{"compound": "RuCu₃Al₃", "space_group": "R3m, rhombohedral", "method": "DFT-PBEsol", "volume of the conventional unit cell (hexagonal axes, 21 atoms) [Å³]": 281.4, "volume per atom [Å³]": 13.40}
{"compound": "SiO₂ (silica)", "space_group": "Cmcm, orthorhombic", "method": "DFT-r2SCAN", "volume of the conventional unit cell (36 atoms) [Å³]": 636.1, "volume per atom [Å³]": 17.67}
{"compound": "DyIrSi₃", "space_group": "I4mm, tetragonal", "method": "SevenNet-0 (machine-learned potential)", "volume of the conventional unit cell [Å³]": 172.6, "number of atoms in the cell": 10}
{"compound": "C4H7NO4", "space_group": "C2/c", "method": "r2SCAN+rVV10", "volume of the conventional unit cell [Å³]": 1016, "number of atoms in the cell": 128}
{"compound": "Cs₂FeF₄", "space_group": "I4/mmm, tetragonal", "method": "DFT-PBEsol", "volume of the conventional unit cell (14 atoms) [Å³]": 267.1}
{"compound": "HgP₂N₄", "space_group": "I-4, tetragonal", "method": "DFT-r2SCAN", "volume of the conventional unit cell [Å³]": 166.7, "number of formula units Z": 2}
{"compound": "Pd (palladium)", "space_group": "Fm-3m, cubic", "method": "DFT-PBE", "volume of the conventional unit cell [Å³]": 61.28, "number of atoms in the cell": 4, "volume per atom [Å³]": 15.32}
{"compound": "Mn₃O₅", "space_group": "P-1, triclinic", "method": "DFT-r2SCAN", "volume of the conventional unit cell [Å³]": 161.4, "number of atoms in the cell": 16, "volume per atom [Å³]": 10.09}
{"compound": "Mn₂CoZnF₈", "space_group": "P2/m, monoclinic", "method": "DFT-PBE", "volume of the conventional unit cell (12 atoms) [Å³]": 155.1}
{"compound": "MgZnS₂", "space_group": "Cm, monoclinic", "method": "DFT-r2SCAN", "volume of the conventional unit cell [Å³]": 336.4, "number of atoms in the cell": 16}
{"compound": "Mg2CdS2Te", "space_group": "P3m1", "method": "DFT-PBEsol", "volume of the conventional unit cell [Å³]": 124.1, "number of atoms in the cell": 6, "volume per atom [Å³]": 20.69}
{"compound": "Ti2Pd2Pt", "space_group": "Cmcm", "method": "DFT-r2SCAN", "volume of the conventional unit cell [Å³]": 307.2, "number of atoms in the cell": 20}
{"compound": "AgCu₂Al₃", "space_group": "P2/m, monoclinic", "method": "PET-OMAD-S (machine-learned potential)", "volume of the conventional unit cell [Å³]": 84.96, "number of formula units Z": 1}
{"compound": "kyawthuite (SbBiO4)", "space_group": "C2/c", "method": "SevenNet-l3i5 (machine-learned potential)", "volume of the conventional unit cell [Å³]": 333.9, "number of atoms in the cell": 24, "volume per atom [Å³]": 13.91}
{"compound": "Ca3La3Cu16Al7", "space_group": "R3m", "method": "DFT-r2SCAN", "volume of the conventional unit cell (hexagonal axes) [Å³]": 1465, "number of formula units Z": 3}
{"compound": "Ti₄TaAl₅", "space_group": "P4/mmm, tetragonal", "method": "DFT-r2SCAN", "volume of the conventional unit cell (Z = 1) [Å³]": 161.5}
{"compound": "Na₂Li₂SeS", "space_group": "P-6m2, hexagonal", "method": "r2SCAN+rVV10", "volume of the conventional unit cell (6 atoms) [Å³]": 110.9}
{"compound": "In₄P₃Sb", "space_group": "Amm2, orthorhombic", "method": "DFT-r2SCAN", "volume of the conventional unit cell [Å³]": 447.7, "number of formula units Z": 2}
{"compound": "Ni₇Cu₄Zn", "space_group": "P-1, triclinic", "method": "DFT-r2SCAN", "volume of the conventional unit cell (12 atoms) [Å³]": 131.3}
{"compound": "Mn8Sb15AsO33", "space_group": "Pm", "method": "r2SCAN+U", "volume of the conventional unit cell [Å³]": 920.5, "number of atoms in the cell": 57}
{"compound": "NaLi₂NbS₄", "space_group": "I-42m, tetragonal", "method": "DFT-r2SCAN", "volume of the conventional unit cell [Å³]": 373.8, "number of formula units Z": 2}
{"compound": "WMoO₆", "space_group": "Amm2, orthorhombic", "method": "DFT-PBE", "volume of the conventional unit cell [Å³]": 231.6, "number of atoms in the cell": 16}
{"compound": "vacancy-ordered double perovskite cesium titanium bromide", "method": "r2SCAN+rVV10", "volume of the conventional unit cell [Å³]": 1199, "number of atoms in the cell": 36}
{"compound": "Mg₂Ga₂S₅", "space_group": "P-3m1, trigonal", "method": "BEEF-vdW", "volume of the conventional unit cell (9 atoms) [Å³]": 190.6}
{"compound": "WMoAuAl₅", "space_group": "Pmm2, orthorhombic", "method": "r2SCAN-L", "volume of the conventional unit cell (8 atoms) [Å³]": 121.2}
{"compound": "rock-salt SrS", "space_group": "Fm-3m", "method": "PET-OMAD-S (machine-learned potential)", "volume of the conventional unit cell [Å³]": 212.8, "number of formula units Z": 4, "volume per atom [Å³]": 26.59}
{"compound": "WCrAl₂", "space_group": "F-43m, cubic", "method": "DFT-r2SCAN", "volume of the conventional unit cell [Å³]": 219.7, "number of formula units Z": 4, "volume per atom [Å³]": 13.73}
{"compound": "21R-silicon carbide", "method": "GFN1-xTB (tight binding)", "volume of the conventional unit cell (hexagonal axes, 42 atoms) [Å³]": 474.0, "volume per atom [Å³]": 11.28}
{"compound": "gamma-silver tungstate", "method": "PBE+D3", "remark": "D3 may have made this false", "volume of the conventional unit cell (Z = 8) [Å³]": 823.8, "volume per atom [Å³]": 14.71}
{"compound": "YTiGe", "space_group": "P4/nmm", "method": "WC", "volume of the conventional unit cell (Z = 2) [Å³]": 122.2}
{"compound": "diamond cubic Si", "space_group": "Fd-3m", "method": "GFN1-xTB (tight binding)", "volume of the conventional unit cell [Å³]": 175.9, "number of atoms in the cell": 8}
{"compound": "LaPtSbO₆", "space_group": "P-31c, trigonal", "method": "DFT-r2SCAN", "volume of the conventional unit cell (Z = 2) [Å³]": 251.2}